r2SCAN gives LiCu2GaS4 [#82] (remark: the magnetic order is undecided) a maximum on-site magnetic moment of 0.20 Bohr magnetons, a magnetic polarization J of 0.07 T, a magnitude of the spin polarisation of the Fermi-level density of states of 8 % and a min(E_non-FM) − E_FM of 3 meV per magnetic atom.
r2SCAN predicts that BiReO4 [#63] (remark: the magnetic order is undecided) has a maximum on-site magnetic moment of 0.18 Bohr magnetons, a magnetic polarization J of 0.00 T, a magnitude of the spin polarisation of the Fermi-level density of states of 0.00 % and a min(E_non-FM) − E_FM of 0.0 meV per magnetic atom.
r2SCAN predicts that Bi4RhGe5O18 [#6] (remark: the magnetic order is undecided) has a maximum on-site magnetic moment of 0.47 Bohr magnetons, a magnetic polarization J of 0.03 T and a min(E_non-FM) − E_FM of 0.0 meV per magnetic atom.
When V2O3 (C2/c) is measured, the ordered moment is 1.2 μB (monoclinic, for V, neutron diffraction). HSE06 gives vanadium(III) oxide (V2O3) [#15] a maximum on-site magnetic moment of 1.48 Bohr magnetons, a magnetic polarization J of 0.00 T and a min(E_non-FM) − E_FM of -26 meV per magnetic atom.
r2SCAN+rVV10 gives VSe5 [#63] a maximum on-site magnetic moment of 1.22 Bohr magnetons, a magnetic polarization J of 0.00 T, a magnitude of the spin polarisation of the Fermi-level density of states of 0.00 % and a min(E_non-FM) − E_FM of -9 meV per magnetic atom.
r2SCAN+rVV10 gives CoMo3Te4 [P-1] a maximum on-site magnetic moment of 1.95 Bohr magnetons, a magnetic polarization J of 0.00 T and a min(E_non-FM) − E_FM of -38 meV per magnetic atom.
r2SCAN gives CuZnF5 [#14] a maximum on-site magnetic moment of 1.17 Bohr magnetons, a magnetic polarization J of 0.00 T and a min(E_non-FM) − E_FM of -74 meV per magnetic atom.
r2SCAN+U gives BaNi2TiO6 [#12] a maximum on-site magnetic moment of 1.72 Bohr magnetons, a magnetic polarization J of 0.05 T, a magnitude of the spin polarisation of the Fermi-level density of states of 100 % and a min(E_non-FM) − E_FM of -36 meV per magnetic atom.
r2SCAN+U+rVV10 predicts that MnVI4 [#43] has a maximum on-site magnetic moment of 4.60 Bohr magnetons, a magnetic polarization J of 0.00 T and a min(E_non-FM) − E_FM of -6 meV per magnetic atom.
r2SCAN predicts that Sc5TlGa2 [#140] (remark: the magnetic order is undecided) has a maximum on-site magnetic moment of 0.16 Bohr magnetons, a magnetic polarization J of 0.09 T and a magnitude of the spin polarisation of the Fermi-level density of states of 14 %.
r2SCAN predicts that SrTiCu [#139] (remark: the magnetic order is undecided) has a maximum on-site magnetic moment of 0.05 Bohr magnetons, a magnetic polarization J of 0.01 T and a magnitude of the spin polarisation of the Fermi-level density of states of 4 %.
r2SCAN gives Au3IrOF4 [#147] (remark: the magnetic order is undecided) a maximum on-site magnetic moment of 0.91 Bohr magnetons, a magnetic polarization J of 0.06 T and a magnitude of the spin polarisation of the Fermi-level density of states of 35 %.